Simulation summary

At the r2SCAN level, PdZr3Hf (I4mm, tetragonal) shows a magnetic moment of 0.00 μB per formula unit.

At the r2SCAN level, Sc2Zr3PbB8Bi (P3m1, trigonal) shows a magnetic moment of 0.00 μB per formula unit.

At the r2SCAN level, K3AuSe2 (R-3c) shows a magnetic moment of 0.00 μB per formula unit.

At the PBE level, LuCoSi3 (Cmmm) shows a magnetic moment of 0.00 μB per formula unit.

At the r2SCAN+U level, sodium cuprate(III) (Cmcm, orthorhombic) shows a magnetic moment of 0.00 μB per formula unit.

At the r2SCAN level, ZrHfSi4 (I-4m2, tetragonal) shows a magnetic moment of 0.00 μB per formula unit.

At the r2SCAN level, Sr2C2I (C2/c) shows a magnetic moment of 0.00 μB per formula unit.

At the rSCAN level, VSnO4 (Pnc2) (remark: another spin order may be lower) shows a magnetic moment of 1.00 μB per formula unit.

According to PBEsol, Fe3Co2Ni7 (P-4m2) (remark: another spin order may be lower) has a magnetic moment of 15.80 μB per formula unit.

According to r2SCAN+rVV10, SnThTl2Te4 (P2/c, monoclinic) has a magnetic moment of 0.00 μB per formula unit.

At the r2SCAN+rVV10 level, SnInSe3 (P-31m, trigonal) shows a magnetic moment of 0.00 μB per formula unit.

At the r2SCAN level, PdRhCo3 (Cmcm, orthorhombic) shows a magnetic moment of 7.03 μB per formula unit.